Calculated properties

GGA-PBEsol gives Pd<sub>3</sub>Mg<sub>2</sub>Ca (P4/mmm, No. 123) an atomic volume of 17.2 A^3/atom. r²SCAN predicts that AgLaCa<sub>2</sub>S<sub>4</sub> (P2/m, No. 10) has an atomic volume of 23.6 A^3/atom. GGA-PBEsol predicts that MoLuN<sub>3</sub> (Cmcm, No. 63) has an atomic volume of 12.7 A^3/atom. r²SCAN predicts that PdSrBa<sub>14</sub> (Amm2, No. 38) has an atomic volume of 61.6 A^3/atom. r²SCAN gives IrLaMgGe<sub>2</sub> (I-4m2, No. 119) an atomic volume of 19.7 A^3/atom. HISS predicts that Sn<sub>2</sub>Mg<sub>2</sub>Sr (I4/mmm, No. 139) has an atomic volume of 29.1 A^3/atom. r²SCAN predicts that Al<sub>6</sub>RuFe<sub>5</sub> (P2/m, No. 10) has an atomic volume of 12.5 A^3/atom. r2SCAN+rVV10 predicts that C12H12BIN2O3 (P-1) has an atomic volume of 10.3 A^3/atom. AM05 gives ScNi<sub>2</sub>Ge<sub>2</sub> (I4/mmm, No. 139) an atomic volume of 14.7 A^3/atom. r2SCAN+rVV10 predicts that Rh<sub>4</sub>InTe<sub>8</sub> (F-43m, No. 216) has an atomic volume of 27.8 A^3/atom.